DFT results

Crystal  Space group  Theory  Volume of the unit cell (8 atoms) [Å³]
ordered ZnSe₀.₇₅Te₀.₂₅  #25  r²SCAN+rVV10  189.5